Q: What does PBEsol give for TiNbSi (space group P4/nmm)?
A: The E_f is -0.60 eV per atom.

Q: What does r2SCAN+rVV10 give for melt-quenched amorphous Ge25As45Se30 (remark: a learned potential made the glass; this method failed its lab check; its conductivities tend to be low)?
A: The diffuson thermal conductivity (Allen-Feldman) at room temperature is 0.184 W m-1 K-1 and the heat diffusivity at room temperature is 0.125 mm²/s.